DFT results

* Ge1 O8 Si3 (R3m): AM05 unit-cell volume (hexagonal axes) 662.8 Å³, number of formula units Z 3
* Ag2 Ga2 S3 Se1 (C2): DFT-r2SCAN unit-cell volume 356.7 Å³, number of formula units Z 2
* calcite-type ScBO3 (R-3c): vdW-DF-cx unit-cell volume (hexagonal axes) 298.6 Å³, number of atoms in the cell 30
* F11 Fe2 Tl7 (Amm2): r2SCAN+U unit-cell volume 741.6 Å³, number of formula units Z 2
* Co9 Cu1 Pd2 (Immm): DFT-HSE06 (remark: doubtful: the cell isn't fully relaxed) unit-cell volume 307.5 Å³, number of formula units Z 2
* As1 Br1 Mo1 (R3m): DFT (LDA) unit-cell volume (hexagonal axes, 9 atoms) 173.2 Å³
* Al2 As3 Ga2 Sb1 (Amm2): GFN1-xTB (tight binding) unit-cell volume 382.5 Å³, number of formula units Z 2
* K1 O6 Os1 Sr1 Ti1 (F-43m): r2SCAN+U unit-cell volume (40 atoms) 478.0 Å³
* BaCa2Sn (Cmcm): PET-OMAD-S (machine-learned potential) unit-cell volume 610.4 Å³, number of formula units Z 4, volume per atom 38.15 Å³
* SrCu2RhN3 (Pmm2): DFT-r2SCAN unit-cell volume 315.4 Å³, number of formula units Z 3, volume per atom 15.02 Å³
* NiAs-type BeTe (P63/mmc): GFN1-xTB (tight binding) unit-cell volume 71.14 Å³, number of formula units Z 2, volume per atom 17.78 Å³
* MgZnO2 (P4/mmm): DFT-r2SCAN unit-cell volume 38.12 Å³, number of atoms in the cell 4
* C1 Se2 (P42/mnm): HSE06+D3 (remark: doubtful: it relaxed to a cell whose proportions differ from the given one's by over 8%) unit-cell volume (Z = 2) 214.0 Å³
* Ni8InSn2 (Immm): DFT-r2SCAN unit-cell volume (22 atoms) 294.9 Å³
* Ba3 Ge2 Rh2 (I4/mmm): DFT-r2SCAN unit-cell volume (Z = 2) 482.0 Å³, volume per atom 34.43 Å³
* C9H18ClNO2 (P21): r2SCAN+rVV10 unit-cell volume (62 atoms) 513.4 Å³, volume per atom 8.280 Å³
* I1 O1 Sc1 (Pmmn): r2SCAN+rVV10 unit-cell volume 137.6 Å³, number of formula units Z 2, volume per atom 22.94 Å³
* Co1 Hf6 S2 (P-62m): r2SCAN+rVV10 unit-cell volume (9 atoms) 156.7 Å³, volume per atom 17.41 Å³
* Pb5 Ru1 Sn3 (Amm2): MACE-MPA-0 (machine-learned potential) unit-cell volume (18 atoms) 502.1 Å³
* Na1 S2 Sb1 (Pnma): DFT-PBE unit-cell volume 413.4 Å³, number of atoms in the cell 16
* ZnSiN2 (P3m1): PET-MAD-S 1.6 (machine-learned potential) unit-cell volume (Z = 1) 41.75 Å³
* Cu4 Fe3 Pd3 Pt2 (P2/m): PET-OMat-S (machine-learned potential) (remark: not the ground state) unit-cell volume 163.7 Å³, number of formula units Z 1, volume per atom 13.64 Å³
* P2S16 (P1): r2SCAN+D4 unit-cell volume 489.4 Å³, number of atoms in the cell 18, volume per atom 27.19 Å³
* rutile PbO2: DFT (LDA) unit-cell volume (Z = 2) 82.97 Å³, volume per atom 13.83 Å³
* Pb4 Pd1 Pt1 (P4/mmm): PET-OMat-S (machine-learned potential) unit-cell volume 159.7 Å³, number of atoms in the cell 6
* In2Sc2GaAlN6 (Cm): SevenNet-l3i5 (machine-learned potential) unit-cell volume 330.7 Å³, number of atoms in the cell 24
* PbMg15Nb32O96 (C2): DFT-r2SCAN unit-cell volume 3318 Å³, number of atoms in the cell 288, volume per atom 11.52 Å³
* La5As4Sb (C2/m): MACE-MPA-0 (machine-learned potential) unit-cell volume 617.3 Å³, number of formula units Z 2
* Co1 Ga2 O6 Ti1 (R3): r2SCAN+U unit-cell volume (hexagonal axes, Z = 3) 300.3 Å³
* Au2 Ga2 La1 Mg2 (R-3m): PET-MAD-S 1.6 (machine-learned potential) unit-cell volume (hexagonal axes) 444.8 Å³, number of atoms in the cell 21
* Ag1 Ga1 Ni1 Sr1 (R3m): DFT-PBEsol unit-cell volume (hexagonal axes) 253.5 Å³, number of formula units Z 3
* Co3Pd (P63/mmc): DFT-r2SCAN unit-cell volume 95.12 Å³, number of atoms in the cell 8